First-principles data

1. Sn₂TlBr₅ in #33, (0 1 0) facet: r2SCAN+rVV10 γ_surf 0.22 J/m²
2. defect chalcopyrite zinc indium telluride, (0 0 1) facet, terminated by a half-occupied layer of In, with 2 Te beneath: r2SCAN+rVV10 mean surface energy γ 0.59 J/m², occupied surface-state level above the bulk VBM 0.10 eV, bulk CBM minus lowest unoccupied surface-state energy 0.34 eV, mean tensile surface stress averaged over in-plane directions 0.6 N/m
3. VHfO₄ in #13: r2SCAN+U mass density 7.90 g/cc, E_hull (compound itself excluded from the hull) 13 meV/atom
4. YMg2Ti3S8 in R-3m: r²SCAN Ti-site Vzz 5.05 ×10²¹ V/m², EFG asymmetry parameter η at the Ti site 0.39, magnitude of e²qQ/h at the Ti site 30.2 MHz, highest NQR transition frequency for Ti 6.36 MHz
5. MnCo₃Se₄ in #215: r2SCAN+U and PBEsol+U static k value 10.6
6. stannite-type MnCu₂GeSe₄, neutral Li at an interstitial site (Liᵢ), 32-atom cell: PBEsol+DMFT maximum dynamically screened moment of a d shell in the paramagnetic state 4.375 μ_B, maximum instantaneous local moment of a d shell 4.424 μ_B
7. Zn₃Fr₂S₄ in #72: r2SCAN+rVV10 average Fr Bader charge 0.82 e, average Zn Bader charge 0.92 e, average S Bader charge -1.10 e
8. ZrHfN in #65: r²SCAN mean atomic volume 15.8 Å³ per atom